Calculated properties

Within DFT (r2SCAN), Ir$_2$RhRuLa$_6$ (space group No. 146) is found to have a nearest neighbours (La–Ru) of 2.83 Å, a nearest neighbours (La–Ir) of 2.88 Å and a nearest neighbours (La–Rh) of 2.90 Å.
Hf2Ni2Rh4C (space group I4/mmm) was studied in DFT (r2SCAN), where its shear modulus equals 98.0 GPa, its Young's modulus equals 258 GPa, its Poisson ratio equals 0.32, its density equals 12.4 g/cm³, its hydrostatic bulk modulus equals 233 GPa and its universal anisotropy index equals 0.21.
CaCl2·H2O (space group Pnma) was studied in hybrid DFT (HSE06), where its theoretical least direct gap equals 6.75 eV and its theoretical band gap with spin-orbit coupling equals 6.74 eV.
RhBaSi (space group No. 129) was studied in r²SCAN+rVV10, where its layer thickness between outermost nuclei equals 5.70 Å, its layer strain when freed equals 0.0 %, its layer spacing in the crystal equals 9.83 Å and its shortest contact between layers equals 4.97 Å.
A neutral O interstitial (O$_{i}$) in ordered Mg$_{0.25}$Cd$_{0.25}$Hg$_{0.5}$Se (space group No. 156) (pure-element reservoirs, 32-atom supercell) was studied in hybrid DFT (HSE06) (remark: doubtful: it includes the strain energy of another functional's geometry), where its formation energy equals -0.7 eV.
Within r²SCAN+SOC, Tl$_2$AlZn$_3$Y$_3$La$_3$ (space group No. 44) is found to have a formation energy of -0.4 eV per atom.
NbIr$_3$Ba$_4$O$_{12}$ (space group No. 166) (at T = 600 K) was studied in DFT (r2SCAN), where its frequency below which heat is carried in 100 nm grains (50%) equals 67 cm-1 and its frequency below which heat is carried in 100 nm grains (90%) equals 279 cm-1.
Within hybrid DFT (HSE06), InO$_2$F$_4$ (space group No. 12) is found to have a theoretical band gap of 2.3 eV.